First-principles data

BEEF-vdW run on CaC4O4 (calcium squarate) in I41/amd finished: unit cell volume (36 atoms) = 508.4 Å³, volume per atom = 14.12 Å³
r²SCAN run on C5Ge5Sn2 in Pm finished: unit cell volume = 189.7 Å³, number of atoms in the cell = 12
r²SCAN run on Nd2O4 in C2/m finished: unit cell volume = 174.8 Å³, number of formula units Z = 2
PBE run on As4CsLaNi4 in C2/m finished: unit cell volume (20 atoms) = 399.4 Å³
PBEsol0 run on cubic antiperovskite OSiSr3 in Pm-3m finished: unit cell volume = 123.6 Å³, number of atoms in the cell = 5
r²SCAN run on NaSr5Tl6 in Immm finished: unit cell volume (Z = 2) = 778.1 Å³
r²SCAN run on AlBaLaO4 in I4mm finished: unit cell volume (Z = 2) = 189.8 Å³
PET-OMat-S (machine-learned potential) run on NbRuNiAl in F-43m finished: unit cell volume = 229.6 Å³, number of formula units Z = 4, volume per atom = 14.35 Å³
r²SCAN+rVV10 run on ordered Ge0.4Si0.6Se in Pnma finished: unit cell volume (40 atoms) = 904.4 Å³
r²SCAN run on Sr4MgZnSb4 in Cm finished: unit cell volume (20 atoms) = 667.8 Å³
r²SCAN run on Al3AuPd2 in P4/mmm finished: unit cell volume (Z = 1) = 88.68 Å³, volume per atom = 14.78 Å³
r²SCAN+D3(BJ)-ATM run on MoRhZr6 in I4/mmm finished: unit cell volume (Z = 2) = 324.7 Å³, volume per atom = 20.29 Å³
PBEsol run on Co2O4PbPd in P2/m finished: unit cell volume (8 atoms) = 90.25 Å³, volume per atom = 11.28 Å³
PBE run on Ag3Si2Zn3 in Pmm2 finished: unit cell volume (Z = 1) = 130.5 Å³
rSCAN run on BaBiHMg in P4/nmm finished: unit cell volume = 213.8 Å³, number of formula units Z = 2
r²SCAN+rVV10 run on BrCaMgSb in P63mc finished: unit cell volume = 247.5 Å³, number of formula units Z = 2
r²SCAN run on CsIF2 in P63/mmc finished: unit cell volume = 262.4 Å³, number of atoms in the cell = 8
rSCAN run on C3GeSnTi3 in Pmmm finished: unit cell volume = 101.7 Å³, number of atoms in the cell = 8, volume per atom = 12.71 Å³
PET-OMAD-S (machine-learned potential) run on In2Al2N3P in Pmm2 finished: unit cell volume (8 atoms) = 118.6 Å³, volume per atom = 14.83 Å³
PBEsol run on Sc4MoIr3 in I4/mmm finished: unit cell volume (Z = 2) = 263.2 Å³, volume per atom = 16.45 Å³
PBEsol run on Lu2P2PdPt in Cm finished: unit cell volume (Z = 2) = 211.6 Å³
r²SCAN run on BH3Mg3O6 in P63/m finished: unit cell volume = 221.5 Å³, number of formula units Z = 2, volume per atom = 8.520 Å³
PBEsol run on Al3CdLa4 in C2/m finished: unit cell volume (Z = 2) = 415.8 Å³, volume per atom = 25.99 Å³
PBEsol run on Al2SiSe in I-42d finished: unit cell volume = 373.2 Å³, number of atoms in the cell = 16